{"formula": "ScHCl", "sg": "No. 166", "xc": "r²SCAN+rVV10", "cell volume (hexagonal axes, 18 atoms) [Å³]": 275.2}
{"formula": "Rb₂Al₂Sb₂O₇", "sg": "No. 164", "xc": "DFT-r2SCAN", "cell volume (13 atoms) [Å³]": 235.2}